[HSE06 hybrid DFT] Na2Ce2Br7 (space group Imm2): theoretical band gap = 0.8 eV